DFT results

Ni8AuCuSn2 (space group P3m1, No. 156) by HSE06 => cell volume V (Z = 1) 151.2 Å³, volume per atom 12.60 Å³
U2VN3 (space group Immm, No. 71) by r2SCAN => cell volume V (Z = 2) 155.9 Å³, volume per atom 12.99 Å³
LuScFe4O8 (space group C2/m, No. 12) by PBEsol (remark: not the ground state) => cell volume V 326.0 Å³, number of atoms in the cell 28
Ti4Pb (space group I4/m, No. 87) by r2SCAN => cell volume V (Z = 2) 184.4 Å³, volume per atom 18.44 Å³
ZrHf7Si8 (space group Pmmm, No. 47) by r2SCAN => cell volume V (16 atoms) 281.8 Å³
Pb2ZrHfO6 (space group P4/mmm, No. 123) by PBE => cell volume V 145.7 Å³, number of formula units Z 1
CdHgTe2 (space group P3m1, No. 156) by PBEsol => cell volume V 138.4 Å³, number of formula units Z 1
Ru2AgNiAl4 (space group P4mm, No. 99) by HSEsol => cell volume V 106.7 Å³, number of formula units Z 1
Cs6W2O9 (space group Fm-3m) by r2SCANh => cell volume V 1824 Å³, number of atoms in the cell 68, volume per atom 26.83 Å³
KHgSbSe3 (space group P2_13, No. 198) by r2SCAN+rVV10 => cell volume V (Z = 4) 848.2 Å³, volume per atom 35.34 Å³
Ga3AlO6 (space group Cm, No. 8) by MACE-MPA-0+D3(BJ) (machine-learned potential) => cell volume V (20 atoms) 206.8 Å³
Ti6W3Ni2Pd (space group Immm, No. 71) by SevenNet-l3i5 (machine-learned potential) => cell volume V (24 atoms) 365.8 Å³
Rb2Sr2AsSb (space group P4mm, No. 99) by r2SCAN => cell volume V (6 atoms) 257.6 Å³
Mg3Ti2O7 (space group Cmc21) by MACE-MPA-0 (machine-learned potential) => cell volume V 502.4 Å³, number of formula units Z 4
SnSiGe2 (space group P-4m2, No. 115) by PBE => cell volume V 103.2 Å³, number of formula units Z 1
Ca2Al2Se5 (space group P-3m1, No. 164) by r2SCAN+D3(BJ) => cell volume V (9 atoms) 230.7 Å³
Na2AlRhO4 (space group C2/m) by r2SCAN => cell volume V (Z = 2) 161.1 Å³
ZnSn (space group P-6m2, No. 187) by PET-OMAD-S (machine-learned potential) => cell volume V 42.78 Å³, number of formula units Z 1
BaRh2Sn2 (space group I4/mmm, No. 139) by SevenNet-l3i5 (machine-learned potential) => cell volume V 248.6 Å³, number of atoms in the cell 10
Cd2Hg2STe3 (space group Cm, No. 8) by r2SCAN => cell volume V (16 atoms) 524.8 Å³
K3Sr2P (space group R-3m, No. 166) by r2SCAN => cell volume V (hexagonal axes, 18 atoms) 1027 Å³, volume per atom 57.04 Å³
Hf3Ti (space group P4/mmm, No. 123) by PBE => cell volume V 84.64 Å³, number of formula units Z 1
ZnAl3 (space group C2/m, No. 12) by PET-MAD-S 1.6 (machine-learned potential) => cell volume V (8 atoms) 125.9 Å³
Zr6IrP2 (space group P-62m) by r2SCAN => cell volume V 173.4 Å³, number of formula units Z 1